Calculated properties

r2SCAN gives Ga2Cu2Se3S [C2, #5] an average Bader charge of Cu of 0.45 e, an average Bader charge of Ga of 1.12 e, an average Bader charge of Se of -0.74 e and an average Bader charge of S of -0.90 e.